Simulation summary

HfZrTi2Ni4Ge4 (Pm, no. 6), sheared by +1.12% between the [010] and [001] axes by PET-MAD-S 1.6 (machine-learned potential) => lowest optical phonon at the zone centre (negative if imaginary) 108.6 cm⁻¹
MnScBr6 (C2/m, no. 12) by HSE => calculated band gap 0.48 eV
KAlSnS4 (I-4, no. 82) by r²SCAN+rVV10 => electron effective mass 0.88 m_e
Zr4CuAu3In4 (P-43m, no. 215) by GGA-PBEsol => formation energy -0.48 eV/atom
Y4MgGa3 (P4/mmm, no. 123) by r²SCAN => permittivity at 633 nm (ε1) -0.24, permittivity at 633 nm (ε2) 28
Sr5Bi2Te2S6 (P-3m1) by AMSET (on r²SCAN's bands) => mobility of electrons in the cell 106.0 cm²/(V s), mobility of holes in the cell 16.3 cm²/(V s)
Ni5Zn (P-62m) by r²SCAN => field gradient Vzz (Zn) 0.60 ×10²¹ V/m², field gradient's asymmetry (Zn) 0.00, quadrupole coupling size (Zn) 1.76 MHz, highest NQR line (Zn) 0.528 MHz
Pnma CaTiO3(100) on Cmcm CaPtO3(110) by r²SCAN+rVV10 => work of separation 3.33 J/m², shortest distance across 1.99 Å, interface dipole 0.213 eV
BaCo2MnO6 (R-3, no. 148), temperature: 300 by r²SCAN+U => share of the heat-carrying phonons' scattering that is by four-phonon collisions at 300 K by the Boltzmann equation in r2SCAN+U 4.3 %, free path beyond which half of the heat is carried at 300 K by the Boltzmann equation in r2SCAN+U 34.7 nm
NbNiCuIn (F-43m) by r²SCAN (remark: metallic, and in good metals electrons carry most of the heat) => bulk over shear modulus 3.08, longitudinal sound speed 5.12 km/s, transverse sound speed 2.44 km/s, mean sound speed 2.74 km/s, Debye temperature 332 K, minimum lattice thermal conductivity 0.92 W/(m K)
alpha-iron, substitutional Mg (Mg(Fe)), 1 of 32 replaced by r²SCAN => substitution energy 0.94 eV
FePd (P4/nmm) by HSE => calculated band gap 0.00 eV
BaIn4 (P-1, no. 2) by r²SCAN => resistivity times mean free path along worst axis 48.9 ×10⁻¹⁶ Ω m²
CaLa3Y4C16 (I4mm) by r²SCAN => density of states within about 0.4 eV of the Fermi level 0.249 states/eV per atom, energy of mixing from LaYC4 and CaYC4 in the P4/nmm structure 2.431 meV/atom
MgVF4 (Cmmm, no. 65) by r²SCAN+U => rms displacement at 298 K (Mg, a) 0.077 Å, rms displacement at 298 K (Mg, b) 0.091 Å, rms displacement at 298 K (Mg, c) 0.075 Å, rms displacement at 298 K (V, a) 0.074 Å, rms displacement at 298 K (V, b) 0.079 Å, rms displacement at 298 K (V, c) 0.074 Å
In2Ga3BP6 (Pmm2, no. 25) by GFN1-xTB (tight binding) => bulk modulus 82 GPa
La3AsP2 (I4/mmm, no. 139) by r²SCAN+rVV10 (remark: metallic, and in good metals electrons carry most of the heat) => bulk over shear modulus 1.60, longitudinal sound speed 5.06 km/s, transverse sound speed 2.95 km/s, mean sound speed 3.27 km/s, Debye temperature 320 K, minimum lattice thermal conductivity 0.66 W/(m K)
F-43m BeS(110) on Cmc21 Si2N2O(110) by r²SCAN+rVV10 => work of separation 1.58 J/m², shortest distance across 1.61 Å, interface dipole -0.374 eV
NaH (Fm-3m), (001) surface, 9.6 Å film by r²SCAN+D3(BJ) (remark: doubtful: it includes the strain energy of another functional's geometry) => surface energy 0.36 J/m2
HfVBr6 (P-31m), at 600 K by r²SCAN+U+rVV10 => lattice thermal conductivity within one 100 nm grain (a) 0.26 W/(m K), lattice thermal conductivity within one 100 nm grain (b) 0.26 W/(m K), lattice thermal conductivity within one 100 nm grain (c) 2.3 W/(m K)
wurtzite-derived Mg2PN3 by r²SCAN => elastic constant (C11) 315 GPa, elastic constant (C12) 111 GPa, elastic constant (C13) 102 GPa, elastic constant (C22) 294 GPa, elastic constant (C23) 117 GPa, elastic constant (C33) 211 GPa
In2SeS (P3m1) by r²SCAN+rVV10 => magnetic moment 0.00 μB/atom
W7Te6S8 (P-6, no. 174) by r²SCAN+rVV10 => magnetic moment 0.00 μB/atom
Sc3RhC4(110) surface (C2/m, no. 12), C termination above Sc, C and Sc by r²SCAN => work function 3.54 eV